Simulation summary

With r2SCAN, we obtain for La₃Cu₂Ga₄ (space group C2/m) an interband ε2 (0.5 eV) of 71, an interband ε2 (0.75 eV) of 41, an interband ε2 (1 eV) of 28, an interband ε2 (1.25 eV) of 23, an interband ε2 (1.5 eV) of 24 and an interband ε2 (2 eV) of 16.

Calculations on BaCuSn2 (space group Cmcm) with r2SCAN yield an interband ε2 (0.5 eV) of 38, an interband ε2 (0.75 eV) of 19, an interband ε2 (1 eV) of 16, an interband ε2 (1.25 eV) of 15, an interband ε2 (1.5 eV) of 15 and an interband ε2 (2 eV) of 15.

Calculations on CaLaIrPd (space group F-43m) with r2SCAN yield an interband ε2 (3 eV) of 10 and an interband ε2 (5 eV) of 7.6.

Calculations on BaCu5Ga7 (space group Imm2) with r2SCAN yield an interband ε2 (0.5 eV) of 89, an interband ε2 (0.75 eV) of 59, an interband ε2 (1 eV) of 56, an interband ε2 (1.25 eV) of 48, an interband ε2 (1.5 eV) of 42 and an interband ε2 (2 eV) of 30.

With r2SCAN, we obtain for HfNi₆Sn (space group P4/mmm) an interband ε2 (3 eV) of 13 and an interband ε2 (5 eV) of 8.8.

With r2SCAN, we obtain for Sr₂Cu₄InGa₃ (space group P-4m2) an interband ε2 (3 eV) of 5.2 and an interband ε2 (5 eV) of 5.3.

Calculations on CaPd₁₂B₄ (space group Im-3) with r2SCAN yield an interband ε2 (3 eV) of 11 and an interband ε2 (5 eV) of 8.6.

With r2SCAN, we obtain for Sc3Ir4Si4 (space group Immm) an interband ε2 (0.5 eV) of 34, an interband ε2 (0.75 eV) of 31, an interband ε2 (1 eV) of 27, an interband ε2 (1.25 eV) of 24, an interband ε2 (1.5 eV) of 21 and an interband ε2 (2 eV) of 17.